Task: estimate the PBEsol+DMFT at 600 K with a fixed double counting result for Ba2Ti2O5 (P4/mmm) (double counting: fixed, kelvin: 600).
Answer: magnetic-ion share of the DMFT DOS at the gap edge where that share is smaller (0 if gapless or if a wide band sets the gap) 0.0 %